Computed values

Rb2Ba6Sb5HO [I4/mcm, tetragonal] (at a temperature of 300 K) was studied in r²SCAN+rVV10, where its lattice thermal conductivity (a) equals 1.0 W/(m K), its lattice thermal conductivity (b) equals 1.0 W/(m K) and its lattice thermal conductivity (c) equals 0.69 W/(m K).